First-principles data

BiZnFeO5 in P21/c | r2SCAN+U | bulk modulus: 106 GPa
BaPdPt in Imma, orthorhombic | r2SCAN | bulk modulus: 98 GPa